Computed values

Q: What does r2SCAN give for trigonal CaBa2O3 [P-3m1]?
A: The phonon free energy at 50 K is 35 meV atom⁻¹, the phonon free energy at 100 K is 32 meV atom⁻¹, the phonon free energy at 200 K is 14 meV atom⁻¹, the phonon free energy at 298 K is -14 meV atom⁻¹, the phonon free energy at 600 K is -142 meV atom⁻¹ and the phonon free energy at 1000 K is -371 meV atom⁻¹.

Q: What does r2SCAN give for tetragonal AlMoV14 [P4/mmm]?
A: The elastic tensor component C11 is 228 GPa, the elastic tensor component C12 is 93.7 GPa, the elastic tensor component C13 is 106 GPa, the elastic tensor component C33 is 240 GPa, the elastic tensor component C44 is 26.6 GPa and the elastic tensor component C66 is 19.0 GPa.

Q: What does r2SCAN give for Sc2SiS [R-3m] (at 300 K)?
A: The cubic anharmonic force as a percentage of the harmonic force at classical thermal displacements is 16, the percent of heat-carrying phonon scattering due to four-phonon processes is 9 and the coherence contribution to lattice thermal conductivity in percent is 1.

Q: What does HSE06+SOC give for holes in cubic BaB6 [Pm-3m]?
A: The Seebeck coefficient α for a doping density of 1e+18/cm³ at 900 K is -27 uV/K, the Seebeck coefficient α for a doping density of 1e+19/cm³ at 900 K is 156 uV/K, the Seebeck coefficient α for a doping density of 1e+20/cm³ at 900 K is 269 uV/K and the Seebeck coefficient α for a doping density of 1e+21/cm³ at 900 K is 122 uV/K.

Q: What does LDA give for orthorhombic ZnLi2Cl2Br2 [Cmmm] (remark: doubtful: it includes the strain energy of another functional's geometry)?
A: The formation energy per atom is -1.60 eV per atom.

Q: What does PBEsol give for BiTe [P-3m1]?
A: The net spin moment is 0.00 Bohr magnetons per atom.

Q: What does r2SCAN+rVV10 give for triclinic C10H3Br2Cl2IN2 [P1]?
A: The electron density-of-states effective mass is 9.6 m_0, the N_c at 300 K is 7.5e+20 cm^-3, the energy distance from the lowest conduction band to the next is 0.03 eV, the hole effective mass m_h* is 16 m_0, the hole DOS mass m_dh is 11 m_0 and the valence-band effective DOS at 300 K is 9.6e+20 cm^-3.

Q: What does r2SCAN give for tetragonal In [I4/mmm]?
A: The optical absorption per unit volume of a small spherical particle in water between 400 and 700 nm is 3.7 μm²/μm³ and the optical absorption per unit volume of a small spherical particle in water between 700 and 1350 nm is 1.2 μm²/μm³.